1. Cr₃AlC₂ [P6₃/mmc]: r2SCAN meta-GGA Cr phonon band center 251 cm⁻¹, Al phonon band center 243 cm⁻¹, C phonon band center 589 cm⁻¹
2. half-Heusler ScPdSb: r2SCAN meta-GGA Sc phonon band center 206 cm⁻¹, Pd phonon band center 132 cm⁻¹, Sb phonon band center 137 cm⁻¹
3. ZrTeSeS [P2₁/m]: r2SCAN+rVV10 average phonon wavenumber 166 cm⁻¹, Debye temperature from the mean phonon frequency 318 K, maximum phonon gap width Δω_max 0 cm⁻¹, vibrational energy at 0 K 30.9 meV atom⁻¹, gravimetric heat capacity at constant volume (298 K) 0.284 J/g·K
4. beta-iron disilicide: r2SCAN meta-GGA Fe phonon band center 293 cm⁻¹, Si phonon band center 361 cm⁻¹
5. ZrW2O8 [P213]: r2SCAN meta-GGA Zr phonon band center 225 cm⁻¹, W phonon band center 204 cm⁻¹, O phonon band center 442 cm⁻¹
6. CsNdHgSe₃ [Cmcm]: r2SCAN+rVV10 Cs phonon band center 55 cm⁻¹, Nd phonon band center 99 cm⁻¹, Hg phonon band center 66 cm⁻¹, Se phonon band center 130 cm⁻¹
7. Ba₂Se₃ [Cmc2₁]: r2SCAN+rVV10 Ba phonon band center 81 cm⁻¹, Se phonon band center 113 cm⁻¹
8. Hg₃AsSe₄I [P6₃mc]: r2SCAN+rVV10 Hg phonon band center 60 cm⁻¹, As phonon band center 166 cm⁻¹, Se phonon band center 146 cm⁻¹, I phonon band center 67 cm⁻¹